Task: estimate the r²SCAN result for Mg$_5$YBa$_4$ in P4/mmm.
Answer: magnetic moment on the yttrium atom 0.09 μB

Task: estimate the r²SCAN result for a (0 0 1)-oriented surface of Ba$_2$Nb$_6$O$_{21}$Te$_2$ in C2/m (terminated by a half layer of O, with Ba beneath).
Answer: E$_{surf}$ 0.77 J m⁻²

Task: estimate the r²SCAN result for a dilute solid solution of bismuth in RuCa$_2$O$_4$ in P2$_1$/c (remark: it replaces Ca).
Answer: ΔH$_{soln}$ (at solute saturation) 0.51 eV and ΔV on adding the solute 5.3 Å³ per solute atom

Task: estimate the HSE06 with spin-orbit coupling where it matters, averaged at 300 K, over all directions result for GaBeNS in R3m (carriers: holes).
Answer: average hole effective mass (HSE06) 1.08 m_0